First-principles data

| crystal | space group | case | theory | surface semi-local DFT electron affinity (EA) [eV] | surface semilocal ionization energy [eV] |
|---|---|---|---|---|---|
| orthorhombic ordered Cd0.2Zn0.8Te0.8Se0.2 | Imm2, No. 44 | (010) slab | r2SCAN+rVV10 | 3.90 | 5.45 |
| monoclinic Cd(C6H4N5)2·2H2O | P21/c, No. 14 | (11-1) slab | r2SCAN+rVV10 | 3.61 | 7.18 |
| monoclinic La6Ac2O10NF | Pm, No. 6 | (102) slab | r2SCAN | 0.79 | 3.82 |